Computed values

Compound; Symmetry; Theory; Seebeck coefficient with 10¹⁹ holes per cm³ at 300 K by AMSET [μV/K]; Rate at which polar phonons scatter holes in the pure crystal at 300 K [per ps]; Share of polar phonons in the pure crystal's scattering of holes at 300 K [%]
K5AgI4 (potassium silver iodide); I4/mmm, no. 139; AMSET (r²SCAN's bands fitted to HSE06's, with spin-orbit coupling); 380; 391.2; 91